DFT results

r²SCAN+rVV10 run on Cu2MoSe4 (space group I-42m, tetragonal) finished: electron mass (in the ab plane) = 1.2 m_e, electron mass (along c) = 4.4 m_e
r²SCAN+rVV10 run on La2BrCl5 (space group Pm, monoclinic) finished: electron mass (at 2° from [101]) = 34 m_e, electron mass (at 3° from [10−1]) = 41 m_e, electron mass (along b) = 45 m_e
r²SCAN+U run on Mn3V2O8 (space group I-4, tetragonal) finished: electron mass (in the ab plane) = 18 m_e
r²SCAN+rVV10 run on RbTlGeSe2S (space group C2/m) finished: electron mass (along b) = 0.83 m_e, electron mass (at 10° from [10−1]) = 0.96 m_e, electron mass (at 10° from [101]) = 2.4 m_e
r²SCAN run on KLi4TlBi2 (space group P4/mmm, tetragonal) finished: electron mass (in the ab plane) = 0.084 m_e, electron mass (along c) = 1.0 m_e
r²SCAN+rVV10 run on HgGe2S2 (space group R-3m, rhombohedral) finished: electron mass (in the ab plane) = 0.28 m_e, electron mass (along c) = 0.37 m_e
r²SCAN run on Cs2TlHg2F7 (space group I4/mmm) finished: electron mass (in the ab plane) = 0.68 m_e, electron mass (along c) = 1.3 m_e
r²SCAN+rVV10 run on LiTlRuBr6 (space group P312, trigonal) finished: electron mass (in the ab plane) = 12 m_e, electron mass (along c) = 35 m_e
r²SCAN run on PbCuF4 (space group I4/mcm, tetragonal) finished: electron mass (in the ab plane) = 6.9 m_e, electron mass (along c) = 3.3 m_e
r²SCAN+rVV10 run on C12H8Br2N2O2Ru (space group Pc) finished: electron mass (along b) = 2.2 m_e
r²SCAN+U+rVV10 run on RbLiWBr6 (space group C2/c) finished: electron mass (along a) = 2.0 m_e, electron mass (along b) = 3.9 m_e
r²SCAN+rVV10 run on Cs5NaBr6 (space group C2/m) finished: electron mass (at 15° from [101]) = 0.39 m_e, electron mass (at 14° from [10−1]) = 0.40 m_e, electron mass (along b) = 0.41 m_e
r²SCAN+rVV10 run on Sr2GaGeP (space group P2_1/m, monoclinic) finished: electron mass (along b) = 0.31 m_e, electron mass (at 20° from [101]) = 0.44 m_e, electron mass (at 7° from [10−1]) = 1.3 m_e
r²SCAN run on K4OsO4 (space group C2/m) finished: electron mass (along b) = 9.5 m_e, electron mass (at 8° from a) = 15 m_e, electron mass (at 8° from the normal to the ab plane) = 30 m_e
r²SCAN run on SrIrIO6 (space group P312, trigonal) finished: electron mass (in the ab plane) = 1.7 m_e, electron mass (along c) = 0.92 m_e
r²SCAN+rVV10 run on LaPS4 (space group I4_1/acd, tetragonal) finished: electron mass (in the ab plane) = 3.3 m_e, electron mass (along c) = 4.1 m_e